Simulation summary

Q: What does DFT-r2SCAN give for FeV3P4 (#6) (remark: doubtful)?
A: The unit cell volume (Z = 1) is 104.9 Å³.

Q: What does MACE-MPA-0 (machine-learned potential) give for Sn5Si7 (#156)?
A: The unit cell volume (12 atoms) is 315.8 Å³ and the volume per atom is 26.31 Å³.

Q: What does DFT-r2SCAN give for LaNi4In6 (#121)?
A: The unit cell volume (Z = 2) is 430.5 Å³.

Task: estimate the rVV10 result for WPd3Cu2 (#123).
Answer: unit cell volume (6 atoms) 87.71 Å³